First-principles data

Formula & Symmetry & Method & Result \\
\hline
orthorhombic CrWV & Cmcm & r²SCAN & ΔE$_{hull}$ 74 meV per atom; E$_{coh}$ per atom 5.36 eV/atom; total DOS at the Fermi energy 0.44 per eV per atom; unrenormalised electronic heat capacity coefficient 3.09 mJ/(mol K²); calculated density 11.76 g/cm3; formation enthalpy with spin-orbit coupling 0.027 eV/atom \\
monoclinic Ga$_{5}$Ag$_{2}$Mg$_{5}$ & C2/m & r²SCAN & ΔE$_{hull}$ 63 meV per atom; E$_{coh}$ per atom 2.48 eV/atom; total DOS at the Fermi energy 0.30 per eV per atom; unrenormalised electronic heat capacity coefficient 8.4 mJ/(mol K²); calculated density 5.01 g/cm3 \\
hexagonal Sn$_{2}$In$_{3}$IrCa$_{3}$ & P$\bar{6}$2m & r²SCAN & ΔE$_{hull}$ 30 meV per atom; E$_{coh}$ per atom 3.62 eV/atom; total DOS at the Fermi energy 0.68 per eV per atom; unrenormalised electronic heat capacity coefficient 14.31 mJ/(mol K²); calculated density 6.59 g/cm3; formation enthalpy with spin-orbit coupling -0.604 eV/atom \\
rhombohedral Y$_{8}$C$_{3}$N & R$\bar{3}$m & r2SCAN+rVV10 & ΔE$_{hull}$ 12 meV per atom; E$_{coh}$ per atom 5.87 eV/atom; total DOS at the Fermi energy 0.49 per eV per atom; unrenormalised electronic heat capacity coefficient 13.8 mJ/(mol K²); calculated density 4.72 g/cm3 \\
cubic SnIrRuMn & F$\bar{4}$3m & r²SCAN & ΔE$_{hull}$ 14 meV per atom; E$_{coh}$ per atom 5.27 eV/atom; total DOS at the Fermi energy 0.47 per eV per atom; unrenormalised electronic heat capacity coefficient 4.40 mJ/(mol K²); calculated density 12.71 g/cm3; formation enthalpy with spin-orbit coupling -0.278 eV/atom \\
hexagonal InAu$_{3}$Mg$_{5}$ & P6$_{3}$/mcm & r²SCAN & ΔE$_{hull}$ 45 meV per atom; E$_{coh}$ per atom 2.81 eV/atom; total DOS at the Fermi energy 0.24 per eV per atom; unrenormalised electronic heat capacity coefficient 5.04 mJ/(mol K²); calculated density 8.05 g/cm3; formation enthalpy with spin-orbit coupling -0.462 eV/atom \\
orthorhombic Zn$_{5}$CoSc$_{6}$ & Cmmm & r²SCAN & ΔE$_{hull}$ 7 meV per atom; E$_{coh}$ per atom 3.41 eV/atom; total DOS at the Fermi energy 0.63 per eV per atom; unrenormalised electronic heat capacity coefficient 17.8 mJ/(mol K²); calculated density 5.03 g/cm3 \\
Zr6Co16Al7 & Fm-3m & r²SCAN & ΔE$_{hull}$ 93 meV per atom; E$_{coh}$ per atom 5.02 eV/atom; total DOS at the Fermi energy 0.69 per eV per atom; unrenormalised electronic heat capacity coefficient 47.3 mJ/(mol K²); calculated density 7.00 g/cm3 \\
triclinic Pt$_{2}$Pd$_{6}$Ge & P$\bar{1}$ & r²SCAN & ΔE$_{hull}$ 69 meV per atom; E$_{coh}$ per atom 4.58 eV/atom; total DOS at the Fermi energy 1.14 per eV per atom; unrenormalised electronic heat capacity coefficient 24.12 mJ/(mol K²); calculated density 13.6 g/cm3; formation enthalpy with spin-orbit coupling -0.147 eV/atom \\
tetragonal NiFe$_{2}$Nb & P4/mmm & r²SCAN & ΔE$_{hull}$ 133 meV per atom; E$_{coh}$ per atom 5.08 eV/atom; total DOS at the Fermi energy 0.47 per eV per atom; unrenormalised electronic heat capacity coefficient 4.48 mJ/(mol K²); calculated density 8.71 g/cm3 \\
orthorhombic MoNbB$_{3}$ & Cmcm & r²SCAN & ΔE$_{hull}$ 0.0 meV per atom; E$_{coh}$ per atom 6.80 eV/atom; total DOS at the Fermi energy 0.33 per eV per atom; unrenormalised electronic heat capacity coefficient 3.85 mJ/(mol K²); calculated density 7.61 g/cm3 \\
orthorhombic Co$_{3}$Zr$_{2}$Ge$_{4}$ & Cmce & r²SCAN & ΔE$_{hull}$ 20 meV per atom; E$_{coh}$ per atom 5.04 eV/atom; total DOS at the Fermi energy 0.54 per eV per atom; unrenormalised electronic heat capacity coefficient 11.43 mJ/(mol K²); calculated density 8.28 g/cm3 \\
monoclinic Pt$_{5}$Rh$_{5}$W$_{2}$ & C2/m & r²SCAN & ΔE$_{hull}$ 12 meV per atom; E$_{coh}$ per atom 6.21 eV/atom; total DOS at the Fermi energy 0.79 per eV per atom; unrenormalised electronic heat capacity coefficient 22.2 mJ/(mol K²); calculated density 17.59 g/cm3; formation enthalpy with spin-orbit coupling -0.234 eV/atom \\
trigonal Ta$_{3}$Te$_{2}$Se$_{4}$ & P3m1 & r2SCAN+rVV10 & ΔE$_{hull}$ 46 meV per atom; E$_{coh}$ per atom 5.26 eV/atom; total DOS at the Fermi energy 0.42 per eV per atom; unrenormalised electronic heat capacity coefficient 9.00 mJ/(mol K²); calculated density 8.30 g/cm3; formation enthalpy with spin-orbit coupling -0.725 eV/atom \\
rhombohedral Y$_{8}$CSe$_{4}$S$_{3}$ & R$\bar{3}$m & r²SCAN & ΔE$_{hull}$ 0.0 meV per atom; E$_{coh}$ per atom 5.72 eV/atom; total DOS at the Fermi energy 0.32 per eV per atom; unrenormalised electronic heat capacity coefficient 12.2 mJ/(mol K²); calculated density 5.35 g/cm3 \\
orthorhombic Zn$_{2}$Cu$_{2}$La$_{3}$Si$_{4}$ & Immm & r²SCAN & ΔE$_{hull}$ 25 meV per atom; E$_{coh}$ per atom 4.39 eV/atom; total DOS at the Fermi energy 0.38 per eV per atom; unrenormalised electronic heat capacity coefficient 10.0 mJ/(mol K²); calculated density 5.94 g/cm3 \\